DFT results

CY2 electride by PET-OMat (a learned potential that was trained on PBE), at its own relaxed structure and not DFT's → unit-cell volume (hexagonal axes) 206.2 Å³, number of formula units Z 3
Co3Mo3Pt2 (Pmm2, #25) by MACE-MPA-0 (machine-learned potential) → unit-cell volume (8 atoms) 110.2 Å³, volume per atom 13.78 Å³
Al3InSn4Sr4 (P3m1, #156) by DFT-r2SCAN → unit-cell volume 354.1 Å³, number of formula units Z 1
AlGaO4Zn (P4_322, #95) by DFT-r2SCAN → unit-cell volume (Z = 4) 276.1 Å³
Cu2KP (I4_1/amd, #141) by DFT-r2SCAN → unit-cell volume (Z = 4) 377.8 Å³
Li2Se (P6_3mc, #186) by DFT-r2SCAN → unit-cell volume 212.8 Å³, number of atoms in the cell 12, volume per atom 17.73 Å³
HfLuN4Zr2 (P2/m, #10) by SevenNet-l3i5 (machine-learned potential) → unit-cell volume 98.61 Å³, number of atoms in the cell 8, volume per atom 12.33 Å³
AgNaSc2Te4 (P4/mmm, #123) by DFT (LDA) → unit-cell volume (8 atoms) 199.0 Å³
AlEuIr4 (Cmmm, #65) by DFT-r2SCAN → unit-cell volume 207.4 Å³, number of atoms in the cell 12, volume per atom 17.28 Å³
L12 Cu3Al (Pm-3m) by DFT-r2SCAN → unit-cell volume 48.28 Å³, number of formula units Z 1, volume per atom 12.07 Å³
B1 PbSe by DFT-PBEsol → unit-cell volume (Z = 4) 237.2 Å³
Hf2As2S (P-3m1) by DFT-r2SCAN → unit-cell volume (Z = 1) 118.6 Å³, volume per atom 23.71 Å³